Simulation summary

Crystal  Symmetry  Case  Functional  Remark  Electron work function [eV]
Mo3N4  P63/mmc  (0001) surface  r2SCAN+rVV10  -  7.08
(10-10) Ir2YBa3O9 surface  P6_3/mmc, #194  terminated by 2 Ba (out of Ba2Ir2) over 2 O, 2 O, 2 Ir (out of Ba2Ir2) and 4 O  r2SCAN  -  2.55
(100) Au3Pd2Ca2 surface  C2/m, #12  13.4 Å film  LDA  -  3.36
Ni20AlB14  Fm-3m  (110) surface, ending in half a plane of B over 5 Ni  r2SCAN  -  4.77
(111) rocksalt YSe surface  Fm-3m, #225  terminated by a half-occupied layer of Se over Y  r2SCAN  -  4.31
(001) Ir2MgO6 surface  P4_2/mnm, #136  4.6 Å film  HSE06  -  5.16
(010) Sc6As5Se surface  C2/m, #12  5.7 Å film  r2SCAN  -  3.99
(14-50) Au4Ca3 surface  R-3, #148  terminated by Au over Ca  r2SCAN  -  3.15
(101) MnZrGe surface  Pnma, #62  terminated by ZrGe over Zr  r2SCAN  -  3.59
(100) ordered Mg0.5Zn0.5Ga surface  Pnma, #62  -  r2SCAN  -  3.67
(0001) InMgY surface  P-62m, #189  terminated by Mg3In2 over Y3In  r2SCAN  -  3.88
(100) Rh2UGe2 surface  P4/nmm, #129  4.1 Å film  PBEsol  not the ground state  3.74